{"compound": "Sc5MgGa4", "space_group": "P4/mmm", "method": "r2SCAN", "unscreened Drude plasma frequency ħω_p [eV]": 2.98, "smallest eigenvalue of the unscreened plasma frequency tensor [eV]": 2.11, "energy of the lowest plasmon mode [eV]": 13.97, "LSPR quality factor −ε′/ε″ (λ = 633 nm)": 0.12, "fraction of incident sunlight absorbed by an opaque specimen [%]": 41, "VLT (10 nm film) [%]": 19}
{"compound": "Ta(110)–monolayer MoSSe (S side down) interface", "method": "r2SCAN+rVV10 with HSE06 band edges", "remark": "the sheet didn't stay whole; this method failed a lab check: a barrier's change between two contacts, against spectra", "n-type Schottky barrier height [eV]": 0.730, "p-type Schottky barrier height [eV]": 1.22}
{"compound": "Mg2In5Bi4 intermetallic", "space_group": "P2/m, monoclinic", "method": "r2SCAN+rVV10", "plasma frequency [eV]": 4.59, "RMS Fermi velocity [×10⁵ m/s]": 7.69, "product of resistivity and mean free path [×10⁻¹⁶ Ω m²]": 19.8, "ħω_p,min [eV]": 3.49, "maximum plasma frequency [eV]": 5.96, "product of bulk resistivity and mean free path (ρ_0λ) along the optimal axis [×10⁻¹⁶ Ω m²]": 13.4}
{"compound": "Ta2Mn3Fe intermetallic", "space_group": "R-3m, rhombohedral", "method": "r2SCAN", "closest Mn–Fe contact distance [angstrom]": 2.43, "closest Ta–Mn contact distance [angstrom]": 2.85}
{"compound": "indium titanium fluoride InTiF5", "space_group": "Immm, orthorhombic", "system": "hole transport", "method": "r2SCAN+U + spin-orbit coupling", "maximum power factor per unit relaxation time (PF/τ) at 300 K [×10¹⁰ W/(m K² s)]": 9.8, "maximum power factor per unit relaxation time (PF/τ) at 600 K [×10¹⁰ W/(m K² s)]": 22, "maximum power factor per unit relaxation time (PF/τ) at 900 K [×10¹⁰ W/(m K² s)]": 29}
{"compound": "Sr3Ga3Ge2SbO14", "space_group": "P321", "method": "r2SCAN", "static dielectric constant": 13.1}
{"compound": "B-Ta2O5", "system": "Pt-for-Ta substitution (PtTa)", "method": "DD-RSH-CAM", "remark": "further charges may be stable", "charge-state transition level (+/2+) referenced to the VBM [eV]": 1.54, "charge-state transition level (+/2+) under the CBM [eV]": 4.17, "charge-state transition level (0/+) referenced to the VBM [eV]": 1.76, "charge-state transition level (0/+) under the CBM [eV]": 3.95, "charge-state transition level (-/0) referenced to the VBM [eV]": 2.32, "charge-state transition level (-/0) under the CBM [eV]": 3.39}
{"compound": "SrZn2In", "space_group": "R3m", "system": "(11-20) surface, 4.4 Å film", "method": "PBEsol", "vacuum work function [eV]": 3.69}
{"compound": "tungsten vanadium nitride WV3N4", "space_group": "Pmm2, orthorhombic", "method": "PBEsol", "wavenumber of the lowest-lying optical phonon at the Brillouin zone centre (negative if imaginary) [1/cm]": 222.6, "electron-phonon mass enhancement parameter λ": 0.131, "electron MFP at 300 K [nm]": 17.47}
{"compound": "Ag4Au3In2 intermetallic", "space_group": "C2/m, monoclinic", "method": "r2SCAN", "elastic stiffness C11 [GPa]": 123, "elastic stiffness C12 [GPa]": 97.4, "elastic stiffness C13 [GPa]": 85.5, "elastic stiffness C22 [GPa]": 126, "elastic stiffness C23 [GPa]": 108, "elastic stiffness C33 [GPa]": 139}
{"compound": "copper iron iodide CuFeI4", "space_group": "C2, monoclinic", "method": "PBEsol", "maximum local spin moment [Bohr magnetons]": 3.438}
{"compound": "LiAg4Cu", "space_group": "Amm2", "method": "PET-MAD-S 1.6 (machine-learned potential)", "remark": "doubtful: the cell and its end members may not have kept one structure", "ΔE_mix vs. Amm2 Ag5Cu and Amm2 Li5Cu [meV per atom]": -59.01}
{"compound": "Sc3PdAl12 intermetallic", "space_group": "P4/mmm, tetragonal", "method": "r2SCAN", "imaginary part of the dielectric constant due to interband transitions at 3 eV": 19, "imaginary part of the dielectric constant due to interband transitions at 5 eV": 9.2}
{"compound": "vanadium oxide V3O7", "space_group": "C2/c, monoclinic", "method": "r2SCAN+U", "mean atomic volume [A^3/atom]": 12.2}
{"compound": "yttrium gallium silicide Y3GaSi", "space_group": "Cmmm, orthorhombic", "method": "r2SCAN", "volume-specific absorption cross-section σ_abs/V of a small sphere in H₂O (400–700 nm) [μm²/μm³]": 21, "volume-specific absorption cross-section σ_abs/V of a small sphere in H₂O (700–1350 nm) [μm²/μm³]": 5.1}
{"compound": "HfZr2Bi3 intermetallic", "space_group": "Cmcm, orthorhombic", "method": "r2SCAN+rVV10", "plasma frequency [eV]": 2.30, "RMS Fermi velocity [×10⁵ m/s]": 3.07, "product of resistivity and mean free path [×10⁻¹⁶ Ω m²]": 30.4, "ħω_p,min [eV]": 2.00, "maximum plasma frequency [eV]": 2.62, "product of bulk resistivity and mean free path (ρ_0λ) along the optimal axis [×10⁻¹⁶ Ω m²]": 23.9}
{"compound": "gallium aluminum phosphide GaAl3P4", "space_group": "P-43m, cubic", "system": "Cd-for-Al substitution (CdAl)", "method": "r2SCAN, against HSE06's band edges", "position of the defect's donor level below E_CBM [eV]": 2.11, "acceptor energy level E_A measured from the top of the valence band [eV]": 0.26, "deepest defect transition level, from the nearer of the VBM and CBM [eV]": 0.26}
{"compound": "Co2B2O5", "space_group": "P-1", "method": "r2SCAN+U and HSE06", "strongest IR peak position [1/cm]": 1380, "intensity of the strongest IR band [km/mol]": 2294, "ΣI_IR [km/mol]": 7509, "highest polar LO phonon frequency [1/cm]": 1545}
{"compound": "Mg2Rh9Zn intermetallic", "space_group": "P4/mmm, tetragonal", "method": "r2SCAN", "average volume of magnesium atoms by Bader partitioning [Å3]": 4.8, "average volume of rhodium atoms by Bader partitioning [Å3]": 16.5, "average volume of zinc atoms by Bader partitioning [Å3]": 10.2}
{"compound": "AgAuC2N2S2", "space_group": "Pmn2_1, orthorhombic", "method": "PBEsol", "mean atomic volume [A^3/atom]": 19.9}
{"compound": "Hf2FeAl3 intermetallic", "space_group": "R-3m, rhombohedral", "system": "wavelength: 633, thickness: 10", "method": "r2SCAN", "minimum principal-axis plasma energy ħω_p,min [eV]": 3.55, "intermediate-to-maximum principal plasma frequency ratio": 0.78, "reflectance (633 nm) [%]": 51, "LSPR quality factor −ε′/ε″ (λ = 633 nm)": 0.00, "L*": 76, "color coordinate a*": 0.00}
{"compound": "VN(100)–monolayer PtTe2 interface", "method": "r2SCAN+rVV10", "rigid work of separation [J/m2]": 0.699, "vertical separation d_z at the interface [angstrom]": 2.98, "contact work function [eV]": 3.78, "vacuum level shift on adding the 2D layer [eV]": 0.627}
{"compound": "LaRhGe", "space_group": "P63/mmc", "system": "(11-20) surface, 8.5 Å film", "method": "PBEsol", "average DOS within approximately ±0.2 eV of the Fermi level [states/eV per atom]": 0.724}
{"compound": "SnGe5SeTe5", "space_group": "Cm", "system": "+3% uniaxial strain along [001]", "method": "r2SCAN", "lattice parameter c [angstrom]": 7.487}